Computed values

Calculations on a Cu3NbSe4(110)/RbCl(100) heterostructure, lattice match 2 with r2SCAN+rVV10 with HSE06 band edges yield a valence band discontinuity ΔEv (positive if higher in the film) of 2.76 eV and a conduction band discontinuity ΔEc (positive if higher in the film) of -1.38 eV.

Calculations on Au2HgF8 in P4/mcc, #124 with r²SCAN yield a distance between the nearest gold and fluorine atoms of 1.94 angstrom and a distance between the nearest mercury and fluorine atoms of 2.38 angstrom.

With HSE, we obtain for CrCsP2O2Se4S in C2, #5 a calculated Eg of 0.92 eV.

Calculations on PbSn8Si in I-4, #82 with r²SCAN yield a lowest zone-centre optic mode frequency (negative when imaginary) of 46.44 cm^-1.

Calculations on CrBaSbO6 in P312, #149 with HSE yield a maximum magnitude of the atomic-sphere moment μ(Cr) of 1.01 μB.

Calculations on Cr3AlFe5Ni3O15N in Cm, #8 with r²SCAN yield a decomposition energy (negative if stable) of 23 meV per atom.

With r²SCAN, we obtain for CaLaMgZn in P4mm an average Bader charge of Ca of 1.24 e, an average Bader charge of La of 0.90 e, an average Bader charge of Mg of -0.72 e and an average Bader charge of Zn of -1.42 e.

With r²SCAN, we obtain for Cu2Sr2S3 in C2/m, #12 a B/G of 3.84, a P-wave velocity VP of 4.31 km/s, a transverse elastic wave velocity vt of 1.89 km/s, a Debye-averaged speed of sound of 2.14 km/s, a characteristic Debye temperature Θ of 232 K and an amorphous limit of the lattice thermal conductivity of 0.60 W m⁻¹ K⁻¹.

With DD-RSH-CAM, we obtain for the Co(Cu) defect in Ga3Cu3Te4Se2 in C2, #5 (4c position, (x, y, z) = (0.13, 0.51, 0.38)) a (+1/0) donor level above the valence band of 1.56 eV and a (+1/0) donor level below the conduction band of 0.11 eV.

With r²SCAN, we obtain for Y2CO in C2/c a B/G of 1.33, a P-wave velocity VP of 7.06 km/s, a transverse elastic wave velocity vt of 4.33 km/s, a Debye-averaged speed of sound of 4.78 km/s, a characteristic Debye temperature Θ of 573 K and an amorphous limit of the lattice thermal conductivity of 1.4 W m⁻¹ K⁻¹.

Calculations on the F(O) defect in ZrPtBa2O6 in Fm-3m, #225 with r2SCAN with HSE06 band edges yield an emission FWHM at 300 K for hole capture in charge state 0 of 0.71 eV.

Calculations on L10 HgPd with r²SCAN yield an interband contribution to ε2 at 0.5 eV of 21, an interband contribution to ε2 at 0.75 eV of 16, an interband contribution to ε2 at 1 eV of 15, an interband contribution to ε2 at 1.25 eV of 14, an interband contribution to ε2 at 1.5 eV of 11 and an interband contribution to ε2 at 2 eV of 12.